1. cubic La₃GeC (space group Pm-3m): r²SCAN+rVV10 net magnetic moment 0.00 μB/formula unit
2. monoclinic Fe₂GaF₃ (space group C2): r²SCAN+U net magnetic moment 0.00 μB/formula unit
3. monoclinic Ag₂CdSiS₄ (space group Pc): r2SCAN meta-GGA net magnetic moment 0.00 μB/formula unit
4. tetragonal YScSn (space group P4/nmm): r2SCAN meta-GGA net magnetic moment 0.00 μB/formula unit
5. tetragonal SrLa₂Se₄ (space group I-42d): HSE06 hybrid DFT net magnetic moment 0.00 μB/formula unit
6. Tl2SiS3 (space group P-1): rev-vdW-DF2 net magnetic moment 0.00 μB/formula unit
7. monoclinic Cr₂Ti₃SiO₁₀ (space group C2): HSE06 hybrid DFT net magnetic moment 0.00 μB/formula unit
8. triclinic NaV₃(BO₃)₂(CO₃)₂ (space group P-1): r2SCAN meta-GGA net magnetic moment 6.0 μB/formula unit
9. orthorhombic Zr₄PtSi₄ (space group Amm2): r2SCAN meta-GGA net magnetic moment 0.00 μB/formula unit
10. hexagonal La₅In₃ (space group P6₃/mcm): r2SCAN meta-GGA (remark: the magnetic order is undecided) net magnetic moment 2.55 μB/formula unit
11. monoclinic Cs₂HfF₆ (space group C2/c): r2SCAN meta-GGA net magnetic moment 0.00 μB/formula unit
12. Mn3PtS8 (space group R-3m): r2SCAN meta-GGA (remark: other calculations of this phase find no net moment) net magnetic moment 9.0 μB/formula unit